{"compound": "Pd3Sn", "space_group": "I4/mmm", "method": "DFT (PBEsol)", "conventional cell volume (8 atoms) [Å³]": 125.4, "volume per atom [Å³]": 15.68}
{"compound": "monoclinic cobalt pyrovanadate (Co2V2O7)", "space_group": "P21/c, #14", "method": "DFT (r2SCAN)", "conventional cell volume (44 atoms) [Å³]": 504.2, "volume per atom [Å³]": 11.46}